Computed values

MEAM (force field) gives VPd7 in I4/mmm (+2% uniaxial strain along [110], other dimensions held) (remark: without LO-TO splitting) a highest phonon wavenumber at q = 0 (without LO–TO splitting) of 240 1/cm.